{"compound": "Fr2H2Se", "space_group": "C2/c", "method": "r²SCAN+rVV10", "energy above the convex hull [meV per atom]": 0.0, "mass density [g/cm³]": 5.72, "formation energy E_f calculated with spin–orbit coupling (SOC) [eV per atom]": -0.762}
{"compound": "Li2NaSbBr6", "space_group": "R3", "method": "r²SCAN+rVV10", "energy above the convex hull [meV per atom]": 21, "cohesive energy [eV per atom]": 2.91, "mass density [g/cm³]": 3.93, "formation energy E_f calculated with spin–orbit coupling (SOC) [eV per atom]": -1.293}
{"compound": "CrGaNa2F8", "space_group": "Cmmm", "method": "r²SCAN+U", "energy above the convex hull [meV per atom]": 34, "mass density [g/cm³]": 3.55}
{"compound": "Tl3LiK2I6", "space_group": "C2/m", "method": "r²SCAN+rVV10", "energy above the convex hull [meV per atom]": 33, "cohesive energy [eV per atom]": 2.73, "mass density [g/cm³]": 5.10, "formation energy E_f calculated with spin–orbit coupling (SOC) [eV per atom]": -1.072}